Computed values

Within r2SCAN meta-GGA, Zn2Cd3Sn3O8 (C2) is found to have a unit cell volume of 479.7 Å³ and a number of formula units Z of 2.